First-principles data

With MACE-MPA-0 (machine-learned potential), we obtain for AgAs2LiSr2 in P-6m2 a unit cell volume (6 atoms) of 147.6 Å³.
Calculations on AlIn3Sb4 in P3m1 with RPBE yield a unit cell volume of 290.6 Å³ and a number of formula units Z of 1.
With PET-OMat-S (machine-learned potential), we obtain for Si4Ta5V in P4/m a unit cell volume of 154.6 Å³ and a number of formula units Z of 1.
Calculations on Fe3Pd4Pt in P4/mmm with MACE-MPA-0 (machine-learned potential) yield a unit cell volume of 115.9 Å³ and a number of atoms in the cell of 8.
With r2SCAN meta-GGA, we obtain for AlIn2N3 in Cmc21 a unit cell volume (24 atoms) of 326.2 Å³.
With r2SCAN+D3(BJ), we obtain for C11H15CuCl2N2O2 in P1 a unit cell volume (33 atoms) of 317.5 Å³.
With SCAN+rVV10, we obtain for Al3P2As in I-4m2 a unit cell volume (12 atoms) of 253.1 Å³.
With r2SCAN meta-GGA, we obtain for As2In5Sb3 in C2 a unit cell volume (20 atoms) of 647.9 Å³.
Calculations on F6KRb2Ru in C2/m with r2SCAN meta-GGA yield a unit cell volume of 355.8 Å³, a number of formula units Z of 2 and a volume per atom of 17.79 Å³.
With SevenNet-l3i5 (machine-learned potential), we obtain for MgO in P63mc a unit cell volume (Z = 6) of 147.6 Å³ and a volume per atom of 12.30 Å³.
Calculations on Co4CuNi4Ru5 in Pm with SevenNet-0 (machine-learned potential) yield a unit cell volume (Z = 1) of 169.8 Å³.
With PET-OMat-S (machine-learned potential), we obtain for MnO3Pb in P63/mmc a unit cell volume (Z = 2) of 133.4 Å³.
With r2SCAN+U, we obtain for Mg3NiO4 in Cm a unit cell volume of 189.9 Å³ and a number of atoms in the cell of 16.
With r2SCAN+U, we obtain for Cs3Na2PuCl9 in P-3m1 a unit cell volume (Z = 1) of 482.8 Å³.
Calculations on Ti5Pd in P2/m with HSE06 hybrid DFT yield a unit cell volume (6 atoms) of 98.61 Å³.
With r2SCAN meta-GGA, we obtain for HfO8Si2Zr in P422 a unit cell volume of 115.7 Å³, a number of formula units Z of 1 and a volume per atom of 9.642 Å³.